{"compound": "Au(100) on top of Nd2O2Te(103), fit 3", "method": "r2SCAN+rVV10", "minimum interfacial distance [Å]": 2.31, "interfacial dipole shift [eV]": 1.49}
{"compound": "Pr(0001) on top of AlF3(10-11)", "method": "r2SCAN+rVV10", "minimum interfacial distance [Å]": 2.40, "interfacial dipole shift [eV]": -2.32}
{"compound": "Au(110) on top of LaLuO3(100)", "method": "r2SCAN+rVV10", "minimum interfacial distance [Å]": 2.14, "interfacial dipole shift [eV]": 1.16}
{"compound": "CuAl2(211) on top of LaTaO4(011)", "method": "r2SCAN+rVV10", "minimum interfacial distance [Å]": 1.78, "interfacial dipole shift [eV]": 0.59}
{"compound": "TbAs(100) on top of Sr3V2O8(0001)", "method": "r2SCAN+rVV10", "minimum interfacial distance [Å]": 2.26, "interfacial dipole shift [eV]": 2.71}
{"compound": "ZrMo2(100) on top of AgAuF4(100)", "method": "r2SCAN+rVV10", "minimum interfacial distance [Å]": 1.94, "interfacial dipole shift [eV]": -3.08}
{"compound": "Au(111) on top of Bi2Ti4O11(20-1), fit 2", "method": "r2SCAN+rVV10", "minimum interfacial distance [Å]": 2.27, "interfacial dipole shift [eV]": 0.749}
{"compound": "LuPd(111) on top of PbClF(001)", "method": "r2SCAN+rVV10", "minimum interfacial distance [Å]": 2.59, "interfacial dipole shift [eV]": -0.63}